When Ti3Nb3Au2 (space group R32) is calculated with DFT (r2SCAN), the average imaginary part of the interband relative permittivity (800–2500 nm) is 66.
We ran DFT (r2SCAN) on ScWC₂ (space group R-3m) and found that its average imaginary part of the interband relative permittivity (800–2500 nm) is 15.